Simulation summary

Measurements on CaNiBN (P4/nmm) find a superconducting temperature of 2.2 K (synthesized at high pressure). With isotropic Eliashberg theory in r²SCAN, we obtain for CaNiBN (P4/nmm) (spin-orbit: if heavy) a superconducting temperature by isotropic Eliashberg theory of 0.3 K. Calculations on NbAl5 (P-62c) (spin-orbit: if heavy) with isotropic Eliashberg theory in r²SCAN yield a superconducting temperature by isotropic Eliashberg theory of 13.4 K.